A H-for-N substitution in sinoite (Si2ON2) was studied in DD-RSH-CAM, where its charge-state transition level (0/2+) referenced to the VBM equals 3.07 eV, its charge-state transition level (0/2+) under the CBM equals 5.06 eV, its charge-state transition level (2-/0) referenced to the VBM equals 6.14 eV and its charge-state transition level (2-/0) under the CBM equals 1.99 eV.
Within r2SCAN+rVV10 with HSE06 band edges, a Sr-for-Ag substitution in tetragonal CsAg5Te3 in P42/mnm (site 4g at 0.18 0.82 0) is found to have a charge-state transition level (0/+) referenced to the VBM of 0.51 eV and a donor ionization energy (0/+) of 0.01 eV.
Ge vacancy in Li2CaGeO4 in I-42m was studied in hybrid DFT (HSE06) (remark: further charges may be stable), where its charge-state transition level (+/2+) referenced to the VBM equals 1.99 eV, its charge-state transition level (+/2+) under the CBM equals 4.19 eV, its charge-state transition level (0/+) referenced to the VBM equals 2.15 eV and its donor ionization energy (0/+) equals 4.02 eV.
A W-for-Pb substitution in rhombohedral ordered PbZr0.5Ti0.5O3 in R3m (site 3a at 0 0 0.5) was studied in DD-RSH-CAM, where its charge-state transition level (3+/4+) referenced to the VBM equals 2.42 eV and its charge-state transition level (3+/4+) under the CBM equals 1.94 eV.
Within r2SCAN with HSE06 band edges, a Li-for-Sr substitution in tetragonal SrMg3SiN4 in I41/a (remark: further charges may be stable) is found to have an acceptor ionization energy (-/0) of 0.61 eV and a charge-state transition level (-/0) under the CBM of 3.15 eV.
Al on Si's site in HfSiO4 in I41/amd was studied in DD-RSH-CAM (remark: further charges may be stable), where its acceptor ionization energy (-/0) equals 1.99 eV and its charge-state transition level (-/0) under the CBM equals 6.93 eV.
Within hybrid DFT (HSE06), a Ga-for-Al substitution adjacent to Cu at an interstitial site in α-Al2O3 in R-3c (remark: the host may rearrange around Ga_Al–Cu_i(-1)) is found to have a charge-state transition level (-/+) referenced to the VBM of 6.43 eV and a charge-state transition level (-/+) under the CBM of 1.68 eV.
Within hybrid DFT (HSE06), Ni on Ta's site in Sr2InTaO6 in P21/c is found to have a charge-state transition level (-/2+) referenced to the VBM of 0.93 eV, a charge-state transition level (-/2+) under the CBM of 4.92 eV, a charge-state transition level (2-/-) referenced to the VBM of 2.18 eV, a charge-state transition level (2-/-) under the CBM of 3.67 eV, a charge-state transition level (3-/2-) referenced to the VBM of 2.48 eV and a charge-state transition level (3-/2-) under the CBM of 3.36 eV.
P vacancy in BeGeP2 in I-42d was studied in r2SCAN with HSE06 band edges, where its charge-state transition level (0/+) referenced to the VBM equals 0.54 eV, its donor ionization energy (0/+) equals 1.07 eV, its acceptor ionization energy (-/0) equals 1.11 eV and its charge-state transition level (-/0) under the CBM equals 0.51 eV.
H at an interstitial site in 9R-BaSiO3 was studied in hybrid DFT (HSE06), where its charge-state transition level (-/+) referenced to the VBM equals 3.10 eV and its charge-state transition level (-/+) under the CBM equals 2.21 eV.
Within DD-RSH-CAM, a vacancy on the O sublattice in orthorhombic BaTi2O5 in Pnma (site 4c at 0.27 0.25 0.72) (remark: further charges may be stable) is found to have a charge-state transition level (+/2+) referenced to the VBM of 4.29 eV, a charge-state transition level (0/+) referenced to the VBM of 6.01 eV and a donor ionization energy (0/+) of 0.01 eV.
Zn on Ti's site in amorphous TiO2 (mean over sites) was studied in hybrid DFT (HSE06) (remark: this method failed its lab check; a learned potential made the glass), where its acceptor ionization energy (-/0) equals 2.39 eV, its charge-state transition level (-/0) under the CBM equals 1.85 eV, its charge-state transition level (2-/-) referenced to the VBM equals 1.31 eV, its charge-state transition level (2-/-) under the CBM equals 2.93 eV, its charge-state transition level (2-/0) referenced to the VBM equals 1.85 eV and its charge-state transition level (2-/0) under the CBM equals 2.39 eV.
Within hybrid DFT (HSE06), an I-for-Te substitution in orthorhombic SnTe in Pnma is found to have a charge-state transition level (0/+) referenced to the VBM of 0.47 eV and a donor ionization energy (0/+) of 0.00 eV.
A N-for-O substitution in geikielite (MgTiO3) in R-3 was studied in hybrid DFT (HSE06), where its acceptor ionization energy (-/0) equals 2.25 eV and its charge-state transition level (-/0) under the CBM equals 3.06 eV.
Al on Si's site in SrTiSiO5 in C2/c was studied in hybrid DFT (HSE06) (remark: further charges may be stable), where its charge-state transition level (-/3+) referenced to the VBM equals 1.03 eV and its charge-state transition level (-/3+) under the CBM equals 3.49 eV.
Interstitial H in monoclinic Bi(HSeO3)(SeO3) in Cc was studied in r2SCAN+rVV10 with HSE06 band edges, where its charge-state transition level (-/+) referenced to the VBM equals 2.85 eV and its charge-state transition level (-/+) under the CBM equals 2.03 eV.
A Si-for-Y substitution adjacent to a vacancy on the O sublattice in cubic Y2O3 was studied in PBE0, where its charge-state transition level (2+/3+) referenced to the VBM equals 3.75 eV, its charge-state transition level (+/2+) referenced to the VBM equals 4.38 eV, its charge-state transition level (-/+) referenced to the VBM equals 4.93 eV and its charge-state transition level (3-/-) referenced to the VBM equals 5.50 eV.
Within hybrid DFT (HSE06), a C-for-In substitution in bixbyite In2O3 in Ia-3 (site 24d at 0.28 0 0.25) is found to have a charge-state transition level (0/+) referenced to the VBM of 2.57 eV and a donor ionization energy (0/+) of 0.03 eV.
A Li-for-Sr substitution in monoclinic SrNb2O6 was studied in hybrid DFT (HSE06), where its charge-state transition level (2+/3+) referenced to the VBM equals 1.14 eV and its charge-state transition level (2+/3+) under the CBM equals 3.39 eV.
Interstitial In in cubic ordered In0.75Al0.25As in P-43m was studied in r2SCAN+rVV10 with HSE06 band edges (remark: further charges may be stable), where its charge-state transition level (0/+) referenced to the VBM equals 1.03 eV and its donor ionization energy (0/+) equals 0.01 eV.
Within DD-RSH-CAM, S vacancy in Li3TlTiS4 in P-43m (remark: further charges may be stable) is found to have a charge-state transition level (+/2+) referenced to the VBM of 0.72 eV, a charge-state transition level (+/2+) under the CBM of 3.88 eV, a charge-state transition level (0/+) referenced to the VBM of 3.61 eV and a donor ionization energy (0/+) of 0.99 eV.
Within DD-RSH-CAM, Be on Ga's site in wurtzite GaN in P63mc is found to have an acceptor ionization energy (-/0) of 1.09 eV and a charge-state transition level (-/0) under the CBM of 2.54 eV. Experimentally, GaN (P63mc) has a defect level above the valence band of 250 meV, or 0.25 eV (for Be, acceptor). Experimentally, GaN (wurtzite, P63mc) has a defect level above the valence band of 250 meV (for Be, acceptor, Ga site).
Si on the Be site in monoclinic Na2BeSiO4 in P21/c was studied in r2SCAN with HSE06 band edges (remark: further charges may be stable), where its charge-state transition level (0/2+) referenced to the VBM equals 4.56 eV and its charge-state transition level (0/2+) under the CBM equals 1.96 eV.
Mg on As's site in monoclinic As2Se3 in P21/c (site 4e at 0.37 0.2 0.76) was studied in r2SCAN+rVV10 with HSE06 band edges (remark: further charges may be stable), where its charge-state transition level (-/+) referenced to the VBM equals 0.52 eV and its charge-state transition level (-/+) under the CBM equals 1.48 eV.
A vacancy on the Ga sublattice in monoclinic ordered Sc0.125Ga0.875N in Cm (site 4b at 0.34 0.25 0.17) was studied in hybrid DFT (HSE06) (remark: further charges may be stable), where its charge-state transition level (+/3+) referenced to the VBM equals 1.39 eV, its charge-state transition level (+/3+) under the CBM equals 1.99 eV, its charge-state transition level (-/+) referenced to the VBM equals 1.55 eV, its charge-state transition level (-/+) under the CBM equals 1.84 eV, its charge-state transition level (2-/-) referenced to the VBM equals 1.87 eV and its charge-state transition level (2-/-) under the CBM equals 1.51 eV.
Within r2SCAN with HSE06 band edges, Si vacancy in Ti2Pt2SnSi in Pm (site 1a at 0.25 0 0.24) (remark: further charges may be stable) is found to have a charge-state transition level (0/+) referenced to the VBM of 0.37 eV, a donor ionization energy (0/+) of 1.06 eV, an acceptor ionization energy (-/0) of 0.66 eV, a charge-state transition level (-/0) under the CBM of 0.77 eV, a charge-state transition level (2-/-) referenced to the VBM of 0.85 eV and a charge-state transition level (2-/-) under the CBM of 0.59 eV.
N on S's site in Mg2CdS3 in Fdd2 (site 16b at 0.0 0.25 0.37) was studied in r2SCAN with HSE06 band edges, where its acceptor ionization energy (-/0) equals 1.06 eV and its charge-state transition level (-/0) under the CBM equals 2.51 eV.
Within r2SCAN+rVV10 with HSE06 band edges, a Mg-for-Ga substitution in rhombohedral CdGaSbS in R3m is found to have an acceptor ionization energy (-/0) of 0.03 eV and a charge-state transition level (-/0) under the CBM of 0.88 eV.
Within hybrid DFT (HSE06), H at an interstitial site in rhombohedral Y2(CN2)3 in R-3c is found to have a charge-state transition level (-/+) referenced to the VBM of 3.07 eV and a charge-state transition level (-/+) under the CBM of 2.15 eV.
Within r2SCAN+rVV10 with HSE06 band edges, H at an interstitial site in orthorhombic Cs2RbInP2 in Ibam is found to have a charge-state transition level (-/+) referenced to the VBM of 1.13 eV and a charge-state transition level (-/+) under the CBM of 0.43 eV.
Nb on Sn's site in Cd2Sn2SbP3 in C2 was studied in r2SCAN+rVV10 with HSE06 band edges, where its charge-state transition level (0/+) referenced to the VBM equals 0.42 eV and its donor ionization energy (0/+) equals 0.39 eV.
An Al-for-Mg substitution in rhombohedral ordered MgSe0.5S0.5 in R-3m was studied in hybrid DFT (HSE06) (remark: further charges may be stable), where its charge-state transition level (-/+) referenced to the VBM equals 2.57 eV and its charge-state transition level (-/+) under the CBM equals 0.33 eV.